{"compound": "VInF3", "space_group": "C2/m", "system": "(010) surface, 8.0 Å thick film", "method": "HSEsol", "surface electron affinity (EA) [eV]": 3.70}
{"compound": "Sr2Hf3O8", "space_group": "C2/m", "method": "r2SCAN", "hole mass along the b-axis [m_0]": 1.7, "hole effective mass at 7° from the c axis [m_0]": 3.8, "hole effective mass at 7° from the normal to the bc plane [m_0]": 8.6}